CdRu₂O₆ in #162 / r2SCAN shifted to the HSE06 gap / computed absorption threshold measured from the band-gap energy: 0.01 eV / optical absorption edge at 10 μm⁻¹ (direct transitions only): 2.33 eV / α at 589 nm (direct transitions only): 4.7 per μm / theoretical maximum power conversion efficiency of a 0.5 μm thick solar cell from direct absorption: 25.3 %